Formula	Functional	Remark	Vacuum WF of the gate electrode with the dielectric removed [eV]
amorphous ZrO₂ with an Y₃Pt overlayer	DFT-r2SCAN	a learned potential made the glass	3.09